Calculations on orthorhombic CoNiSc6 in Pmmm with PET-OMat-S (machine-learned potential) (remark: without LO-TO splitting) yield a highest-frequency Γ mode without LO–TO splitting of 238 1/cm.

With DFT (r2SCAN), we obtain for orthorhombic H4MgN12P6 in Cmce (remark: without LO-TO splitting) a highest-frequency Γ mode without LO–TO splitting of 3389 1/cm.

With DFT (r2SCAN), we obtain for gamma-trizinc bis(orthophosphate) (remark: without LO-TO splitting) a highest-frequency Γ mode without LO–TO splitting of 1119 1/cm.

Calculations on tetragonal Rh4Si3Sr in P4/mmm with DFT (r2SCAN) (remark: without LO-TO splitting) yield a highest-frequency Γ mode without LO–TO splitting of 376 1/cm.